Crystal  Space group  Case  Functional  Remark  Maximum zone-center phonon frequency (no LO-TO splitting) [cm-1]
indium sulfide (In2S)  Cmcm  -4.5% equibiaxial strain in (001)  vdW-DF-C09  without LO-TO splitting  222
pyrochlore Y2Ti2O7  Fd-3m  -  r²SCANh  without LO-TO splitting  800
BiMnIn2S6  P21/m  -  r²SCAN+rVV10  without LO-TO splitting  393
tungsten silicide (W3Si4)  I4/mmm  -  SevenNet-0 (machine-learned potential)  without LO-TO splitting  356
HgGeF6  R-3m  same cell size and shape as HgHfF6  GGA-PBEsol  without LO-TO splitting  577
MnCrF5  C2/c  -  r²SCAN+U  without LO-TO splitting  625
osmium arsenide (Os3As2)  P-3m1  sheared by +3% between the [0001] and [11-20] axes  PET-OMat-S (machine-learned potential)  without LO-TO splitting  264
In2Al2N3Sb  Pm  -1.5% equibiaxial strain in (100)  r2SCAN meta-GGA  without LO-TO splitting  724
La4Ag3Zn intermetallic  P4/mmm  pressure: 2 GPa  r2SCAN meta-GGA  without LO-TO splitting  124
InCu2Sn4 intermetallic  R-3m  +2% equibiaxial strain in (11-20)  r2SCAN meta-GGA  without LO-TO splitting  153
Al4As2PSb  I-4  same cell size and shape as Ga4As2PSb  PET-OMAD-S+D3(BJ) (machine-learned potential)  without LO-TO splitting  415
barium lanthanum telluride (BaLaTe2)  R-3m  -  r2SCAN meta-GGA  without LO-TO splitting  135
magnesium silver tin selenide (MgAg2SnSe4)  P-42m  uniaxial strain ε = -1.5% along [001]  r2SCAN meta-GGA  without LO-TO splitting  283
Nb  Fddd  +0.75% equibiaxial strain in (010)  r2SCAN meta-GGA  without LO-TO splitting  222
rubidium platinum sulfide (Rb2Pt3S4)  Fmmm  -3% equibiaxial strain in (001)  GGA-PBEsol  without LO-TO splitting  390
In3PSb2  P3m1  -  PET-OMat-S+D3(BJ) (machine-learned potential)  without LO-TO splitting  298